First-principles data

La3O4I [P4/mmm] / r2SCAN / stabilisation energy of the self-trapped hole relative to the delocalised hole: 0.55 eV / self-trapped hole level depth: 1.58 eV